First-principles data

r2SCAN+rVV10 with HSE06 band edges gives the F(Te) defect in rocksalt lead telluride in Fm3̄m, #225 (in the growth that favours it most) a defect formation energy E^f for a mid-gap Fermi level of 0.94 eV.
r2SCAN predicts that orthorhombic ZrPdCu₂ in Pmmn, #59 (remark: metallic, and in good metals electrons carry most of the heat) has a K/G of 3.61, a longitudinal sound velocity of 4.80 km s⁻¹, a shear-wave speed cs of 2.16 km s⁻¹, a Debye sound velocity vD of 2.44 km s⁻¹, a θ_Debye of 295 K and a κph,min of 0.84 W/m-K.
r2SCAN gives cubic lithium tetrafluoroantimonate in P2₁3, #198 an αe of 11.8 and an averaged LO-phonon energy ELO of 36 meV.
r2SCAN predicts that monoclinic NaCu₂(SeO₄)₂(OH)₂ in C2/m, #12 has an RMS atomic displacement (H, a axis, 298 K) of 0.184 Å, a square root of the b-axis mean-square displacement of H at 298 K of 0.165 Å, a square root of the c-axis mean-square displacement (MSD) of H at 298 K of 0.136 Å, an RMS atomic displacement (Se, a axis, 298 K) of 0.088 Å, a square root of the b-axis mean-square displacement of Se at 298 K of 0.097 Å and a square root of the c-axis mean-square displacement (MSD) of Se at 298 K of 0.100 Å.
r2SCAN gives orthorhombic Sr₃Pd₂Cu in Pnma, #62 an electronic density of states at the Fermi level N(EF) of 0.52 per eV per atom.
r2SCAN+rVV10 predicts that Fm-3m Ac(111) on P21/m V2O5(001) has a minimum interfacial distance of 2.33 Å and an interfacial dipole of -4.09 eV.
PET-OMAD-S (machine-learned potential) gives Lu2AsTe in P63/mmc a mean atomic volume of 24.8 Å^3/atom.
r2SCAN gives tetragonal Cu₂NiGaS₄ in I4̄2m, #121 a formation energy of -0.53 eV/atom.
r2SCAN and r2SCAN+rVV10 predicts that orthorhombic BaSrMgP₂ in Cmc2₁, #36 (remark: signs depend on the cell's orientation) has an ionic Pockels coefficient r33 of -2.69 pm/V, an ionic Pockels coefficient r23 of 1.37 pm/V, an ionic Pockels coefficient r42 of 0.77 pm/V, an ionic Pockels coefficient r13 of 0.26 pm/V and an ionic Pockels coefficient r51 of 0.05 pm/V.
r2SCAN+rVV10 predicts that monoclinic C₄H₄O₄N₂ in P2₁/c, #14 has a lattice vibrational free energy at 50 K of 180 meV per atom, a lattice vibrational free energy at 100 K of 178 meV per atom, a lattice vibrational free energy at 200 K of 170 meV per atom, a lattice vibrational free energy at 298 K of 158 meV per atom and a lattice vibrational free energy at 600 K of 99 meV per atom.
r2SCAN predicts that cubic Cs₂TlScF₆ in Fm3̄m, #225 has a hull distance of 0.0 meV per atom, an atomisation energy per atom of 4.62 eV/atom, a mass per unit volume of 5.08 g cm⁻³ and a formation energy with SOC of -3.323 eV/atom.
r2SCAN gives La2In3Sn3 in Pmmm an average Bader charge of La of 1.29 e, an average Bader charge of In of -0.27 e and an average Bader charge of Sn of -0.59 e.
PBEsol predicts that rhombohedral CdIrF₆ in R3̄, #148 has a polycrystalline shear wave velocity of 1.483 km s⁻¹ and an elastic-constant Debye temperature TD of 203.2 K.
r2SCAN gives hexagonal Cs₂W₃O₉(TeO₃) in P6₃, #173 a NN W–O separation of 1.74 Å, a NN Te–O separation of 1.89 Å and a NN Cs–O separation of 3.05 Å.
r2SCAN gives beta-lithium antimonide a bulk modulus K of 34 GPa.
HSE06 predicts that monoclinic Cs₄AgIBr₂ in P2/m, #10 has a theoretical smallest direct band-gap energy Eg,dir of 2.66 eV, a theoretical energy gap including spin-orbit interaction of 2.54 eV and a theoretical smallest same-k valence-to-conduction gap with SOC of 2.65 eV.
PBEsol+SOC predicts that BaMnSb in P4/nmm (remark: not the ground state) has a density of states within about 0.2 eV of the Fermi energy of 0.744 states/eV per atom, a largest atomic spin magnetic moment of 3.619 μB and a maximum on-site orbital magnetic moment (absolute value) of 0.043 μB.
r2SCAN gives tetragonal VCrNi₁₄ in P4/mmm, #123 a net magnetization of 0.51 μB per atom.
r2SCAN with HSE06 band edges gives the P(S) defect in monoclinic Ag₂TeS₃ in Cc, #9 (site 4a at 0.28 0.13 0.64, in the growth that favours it most) a defect formation energy E^f for a mid-gap Fermi level of 2.38 eV.
r2SCAN predicts that orthorhombic Ca₂AgGa₃ in Fmmm, #69 has a CIE 1976 lightness of 80, a CIELAB red-green coordinate a* of 1, a CIELAB b* of 11 and a CIELAB chroma C* of 11.
r2SCAN+rVV10 gives orthorhombic TiS₅ in Cmcm, #63 a sliding energy barrier of 3.73 meV/Å^2 and a sliding barrier ΔE_slide (larger value if there are two inequivalent gaps) of 3.73 meV/Å^2.
r2SCAN + spin-orbit coupling predicts that Cd3TeS2 in Fdd2 has a valence-band spin-splitting energy of 0.00 meV, a VB spin-splitting coefficient α of 0.09 eV Å and a CB spin splitting of 0.00 meV.
r2SCAN gives V migration by the interstitial mechanism in InGaZnO4 in P2/m (ordered crystalline, charge +2, unpaired electrons: 3) (remark: In r2SCAN a form with the displaced host atom further from the guest, or the host further rearranged, lies up to 0.3 eV below the lowest compact form; At the lowest form or the saddle a carrier is only weakly bound, and spreads over much of the supercell) a [0 1 0] migration barrier of 1.05 eV.
r2SCAN gives monoclinic Tl₂Cu(SO₄)₂·6H₂O in P2₁/c, #14 a magnitude of the spin contribution to the copper magnetic moment in the presence of SOC of 0.75 μB and a total spin magnetization with SOC of 1.00 μB per formula unit.
r2SCAN predicts that the (01-12) surface of Ba2Mg17 in R-3m (ending in half a plane of Mg over Ba) has an isotropic surface stress f (tensile positive) of 0.1 N/m.
HSE06 gives monoclinic Tl₂VF₅ in C2/c, #15 a maximum absolute site-projected moment within V spheres of 1.53 μB.
r2SCAN+rVV10 with HSE06 band edges gives the Mg(Dy) defect in rhombohedral RbDyS₂ in R3̄m, #166 (in the growth that favours it most) a defect formation energy of the +1 charge state for EF at the valence band edge of 1.03 eV, a defect formation energy of the 0 charge state for EF at the valence band edge of 1.32 eV and a defect formation energy of the -1 charge state for EF at the valence band edge of 1.94 eV.
r2SCAN predicts that cubic HfFe₇Co₈ in Pm3̄m, #221 has a net magnetization of 2.16 μB per atom.
r2SCAN predicts that monoclinic Ag₂Au₃Ga₂ in C2/m, #12 has a Fermi-level DOS projected onto Ag 4d orbitals (per eV per Ag atom) of 0.056, a Fermi-level DOS projected onto Au 5d orbitals (per eV per Au atom) of 0.082, a Fermi-level DOS projected onto Ga 4s orbitals (per eV per Ga atom) of 0.11 and a Fermi-level DOS projected onto Ga 4p orbitals (per eV per Ga atom) of 0.40.
PET-OMAD-S+D3(BJ) (machine-learned potential) gives triclinic C₃₀H₂₀ in P1̄, #2 (at 1 GPa) a mean atomic volume of 8.7 Å^3/atom.
GW (G0W0 from HSE06) predicts that orthorhombic Mg₄SSe₂Te in Fmm2, #42 has a median photon energy hν for optical transitions of 7.601 eV.
r2SCAN gives ZrAg2 in Cmcm (remark: metallic, and in good metals electrons carry most of the heat) a K/G of 3.14, a longitudinal sound velocity of 4.31 km s⁻¹, a shear-wave speed cs of 2.04 km s⁻¹, a Debye sound velocity vD of 2.29 km s⁻¹, a θ_Debye of 257 K and a κph,min of 0.66 W/m-K.